DFT results

formula, symmetry, method, E(VB) − E(VB−1) [eV]
orthorhombic ZrMg2S4, Cmcm, r2SCAN, 0.41
vacancy-ordered double perovskite TiK2Cl6, Fm-3m, r2SCAN+rVV10, 0.00
monoclinic HfCu2K2S4, C2/m, r2SCAN, 0.37
monoclinic ThMgRb2Te4, P2/m, r2SCAN+rVV10, 0.11
In2TiF8, C2/m, r2SCAN+U+rVV10, 2.40
rhombohedral Hg2LiRbCl6, R-3, r2SCAN+rVV10, 0.00
RbTlGeOS2, C2/m, r2SCAN+rVV10, 0.01
tetragonal ScOF, P41212, r2SCAN, 0.23
cubic In3LiF6, Fm-3m, r2SCAN, 0.10
trigonal PtSrF6, P-31c, r2SCAN, 0.00
monoclinic ZnCa2SrF8, P2/m, r2SCAN, 0.06
monoclinic C11H18O3S2, P21, r2SCAN+rVV10, 0.00